- NiCu$_{3}$ (space group Pmmm): DFT-PBE volume of the unit cell (Z = 1) 46.34 Å³, volume per atom 11.59 Å³
- HfBeSi (space group P6$_{3}$/mmc): DFT-r2SCAN volume of the unit cell 84.00 Å³, number of formula units Z 2, volume per atom 14.00 Å³
- SrAgSCl (space group P4/nmm): DFT-PBEsol volume of the unit cell 175.7 Å³, number of formula units Z 2
- NaSn$_{2}$SbS$_{4}$ (space group Cm): DFT-r2SCAN volume of the unit cell 406.6 Å³, number of atoms in the cell 16, volume per atom 25.41 Å³